Computed values

We ran DFT (r2SCAN) on CoSbS in P2_13 and found that its net moment per formula unit is 0.00 μB. When InCrO3 in Pnma is calculated with hybrid DFT (HSE06) (remark: not the ground state), the total spin moment is 3.0 μB/formula unit. When Y4O5 in P-1 is calculated with DFT (r2SCAN), the net moment per formula unit is 0.00 μB. When Cr6ZnSi in P4/mmm is calculated with DFT (LDA), the total magnetic moment per formula unit is 0.00 μB. When ZrTaC2 in R-3m is calculated with DFT-PBEsol, the net magnetic moment is 0.00 μB per formula unit. We ran DFT-PBEsol on VNbO4 in Cmmm (remark: other calculations of this phase find no net moment) and found that its magnetic moment is 1.88 μB/formula unit. When MnP-type RhGe is calculated with DFT (r2SCAN), the total magnetic moment per formula unit is 0.00 μB. When Fe5Sb4 in Imm2 is calculated with r²SCAN+rVV10, the total magnetic moment is 11.92 μB per formula unit. When LiBiO2 in Cc is calculated with rev-vdW-DF2, the magnetic moment is 0.00 μB per formula unit. We ran DFT (r2SCAN) on Ba12Ru2O15 in C2/m and found that its net moment m per formula unit is 1.00 μ_B. When Cu3VSeS3 in Cmc2_1 is calculated with r²SCAN+rVV10, the total magnetic moment is 0.00 μB per formula unit. We ran DFT (LDA) on MnRhSb in F-43m and found that its net moment is 3.18 μB/formula unit. When TiMnGe in P-62m is calculated with DFT (r2SCAN), the total spin moment is 2.59 μB/formula unit. When BaSr2CaZn in P4/mmm is calculated with DFT (r2SCAN), the net moment per formula unit is 0.09 μB. When Mn7ZnN2 in P4/mmm is calculated with optB86b-vdW, the total spin moment is 4.73 μB/formula unit. When Hf11Al3B16 in P-6m2 is calculated with DFT (r2SCAN), the total magnetic moment is 0.00 μB/formula unit.